Calculated properties

formula, symmetry, theory, result
GaAs, "R-3m, no. 166", r²SCAN, "conventional cell volume (hexagonal axes, Z = 6) 277.0 Å³"
NaIrIn4, "Fmmm, no. 69", r²SCAN, volume of the unit cell 1136 Å³; number of atoms in the cell 48
PdNi, P-3m1, r²SCAN, cell volume V (4 atoms) 52.21 Å³
FrLiPo, "P4/nmm, no. 129", r²SCAN+rVV10, conventional cell volume 228.6 Å³; number of formula units Z 2; volume per atom 38.10 Å³
Ca3BeN2O, "P4/mmm, no. 123", SevenNet-0 (machine-learned potential), cell volume (7 atoms) 102.2 Å³
Rb2TlIBr2, "P-3m1, no. 164", r²SCAN, unit cell volume (6 atoms) 220.3 Å³
W8AlC3, P422, GGA-PBEsol, cell volume V (Z = 1) 150.7 Å³
CsNaZnO2, "C2/c, no. 15", GGA-PBEsol, volume of the conventional unit cell (Z = 4) 327.4 Å³; volume per atom 16.37 Å³
Zn2Hg2SeSTe2, "Pmm2, no. 25", SevenNet-0 (machine-learned potential), volume of the conventional unit cell 232.9 Å³; number of atoms in the cell 8
Ga3Zn, Pm-3m, r²SCAN+rVV10, unit cell volume (Z = 1) 66.14 Å³
Ga4Te2SeS, "Pm, no. 6", PBE+D3(BJ), unit cell volume 211.7 Å³; number of formula units Z 1
LaPd2Ga, "R-3m, no. 166", GGA-PBEsol, conventional cell volume (hexagonal axes) 240.8 Å³; number of formula units Z 3
Lu5Sn3, "P63/mcm, no. 193", PBE+D3, cell volume 409.1 Å³; number of atoms in the cell 16; volume per atom 25.57 Å³
NaTlO, R-3m, MACE-MPA-0+D3(BJ) (machine-learned potential), volume of the conventional unit cell (hexagonal axes) 336.6 Å³; number of atoms in the cell 18
IrAsTe, Pmn21, r²SCAN, unit cell volume 123.9 Å³; number of atoms in the cell 6
zincblende MgS, -, PBE+D3, unit-cell volume (8 atoms) 184.4 Å³; volume per atom 23.05 Å³
Ag2SbSe3, Cmc21, r²SCAN+rVV10, unit cell volume (Z = 4) 677.3 Å³
KNaHg2Bi2, "P-4m2, no. 115", r²SCAN, unit cell volume 188.1 Å³; number of formula units Z 1; volume per atom 31.35 Å³
TaW, "R-3m, no. 166", EAM (force field), unit cell volume (hexagonal axes) 402.4 Å³; number of formula units Z 12
ZrTa2Ir9, "P4/mmm, no. 123", r²SCAN, cell volume 180.4 Å³; number of atoms in the cell 12
TiRh2Li, "P4/mmm, no. 123", MS-PBEl, unit-cell volume 53.57 Å³; number of formula units Z 1
Bi4SeTe5, "C2/m, no. 12", DFT-LDA, unit cell volume (20 atoms) 669.8 Å³
WS3, "P6/mmm, no. 191", PET-MAD-S 1.6 (machine-learned potential), unit cell volume 325.4 Å³; number of atoms in the cell 12; volume per atom 27.12 Å³
SrPt2Au10, Fmmm, r²SCAN, conventional cell volume (52 atoms) 987.0 Å³; volume per atom 18.98 Å³